Calculated properties

Au5Cr (space group C2/m) by HSE06 hybrid DFT (remark: not the ground state) → volume of the conventional unit cell (12 atoms) 208.6 Å³